ordered Sc₀.₅Ga₀.₅N (Pmn2₁) was studied in DFT-r2SCAN, where its computed band gap E_g equals 0.6 eV.
Sr₃Cu₄Ge₄ (Immm) was studied in DFT-r2SCAN, where its computed band gap E_g equals 0.0 eV.